Within r2SCAN meta-GGA, RbAl₆Si₂F₂₇ (R32) (remark: with most of the surface rearranged) is found to have a crystal elongation from the Wulff construction of 1, an ECS flatness of 1.58, a Wulff area ratio A_{hkl}/A_total for the dominant form of 47 %, a weighted surface energy of the Wulff shape of 0.58 J/m², a 5 nm particle formation energy of -3.627 eV per atom and a sphericity Ψ of the equilibrium particle shape of 0.83.
Within r²SCAN+rVV10, kesterite Ag₂ZnSnS₄ is found to have a crystal elongation from the Wulff construction of 1.14, an ECS flatness of 1, a weighted surface energy of the Wulff shape of 0.57 J/m², a 5 nm particle formation energy of -0.379 eV per atom, a sphericity Ψ of the equilibrium particle shape of 0.91 and a relative area of the {001} form in the equilibrium morphology of 0.0 %.
Na2Mg5HfTa4Ru4 (I4mm) was studied in r2SCAN meta-GGA, where its crystal elongation from the Wulff construction equals 1, its ECS flatness equals 6.34, its Wulff area ratio A_{hkl}/A_total for the dominant form equals 77 %, its weighted surface energy of the Wulff shape equals 0.53 J/m², its 5 nm particle formation energy equals -0.132 eV per atom and its sphericity Ψ of the equilibrium particle shape equals 0.55.
Within r2SCAN meta-GGA, LaTa4O12 (Im-3m) (remark: with most of the surface rearranged) is found to have a crystal elongation from the Wulff construction of 1, an ECS flatness of 1, a weighted surface energy of the Wulff shape of 1.02 J/m², a 5 nm particle formation energy of -2.955 eV per atom and a sphericity Ψ of the equilibrium particle shape of 0.92.
Rb3Br2Cl (I4/mmm) was studied in r²SCAN+rVV10, where its crystal elongation from the Wulff construction equals 1, its ECS flatness equals 1, its Wulff area ratio A_{hkl}/A_total for the dominant form equals 67 %, its weighted surface energy of the Wulff shape equals 0.17 J/m² and its 5 nm particle formation energy equals -2.014 eV per atom.
Lu₃HgSn₆ (Cmmm) was studied in r²SCAN+rVV10, where its crystal elongation from the Wulff construction equals 1.05, its ECS flatness equals 1.01, its Wulff area ratio A_{hkl}/A_total for the dominant form equals 24 %, its weighted surface energy of the Wulff shape equals 1.013 J/m², its 5 nm particle formation energy equals -0.298 eV per atom and its sphericity Ψ of the equilibrium particle shape equals 0.95.
Ga₃₃O₄₇ (Pm) was studied in r2SCAN meta-GGA, where its crystal elongation from the Wulff construction equals 1.03, its Wulff area ratio A_{hkl}/A_total for the dominant form equals 52 %, its weighted surface energy of the Wulff shape equals 1.03 J/m² and its sphericity Ψ of the equilibrium particle shape equals 0.80.
InAlO₂ (R-3m) was studied in r2SCAN meta-GGA, where its crystal elongation from the Wulff construction equals 1, its ECS flatness equals 2.08, its Wulff area ratio A_{hkl}/A_total for the dominant form equals 38 %, its weighted surface energy of the Wulff shape equals 0.87 J/m², its 5 nm particle formation energy equals -2.296 eV per atom and its sphericity Ψ of the equilibrium particle shape equals 0.83.
Sc3AlO6 (R-3) was studied in r2SCAN meta-GGA, where its crystal elongation from the Wulff construction equals 1, its ECS flatness equals 1.006 and its 5 nm particle formation energy equals -3.584 eV per atom.
Within r²SCAN+rVV10, perovskite YVO₃ (Pnma) is found to have a crystal elongation from the Wulff construction of 1.02, an ECS flatness of 1.05, a weighted surface energy of the Wulff shape of 1.77 J/m², a 5 nm particle formation energy of -3.208 eV per atom and a sphericity Ψ of the equilibrium particle shape of 0.94.
Within r2SCAN meta-GGA, orthorhombic Mn2B (Fddd) is found to have a crystal elongation from the Wulff construction of 1.03, an ECS flatness of 1.1, a Wulff area ratio A_{hkl}/A_total for the dominant form of 24 %, a weighted surface energy of the Wulff shape of 2.59 J/m², a 5 nm particle formation energy of -0.091 eV per atom and a sphericity Ψ of the equilibrium particle shape of 0.96.
Within r2SCAN meta-GGA, SmZnGe (P6₃/mmc) is found to have a crystal elongation from the Wulff construction of 1, an ECS flatness of 1.064, a weighted surface energy of the Wulff shape of 1.21 J/m², a 5 nm particle formation energy of -0.599 eV per atom and a sphericity Ψ of the equilibrium particle shape of 0.93.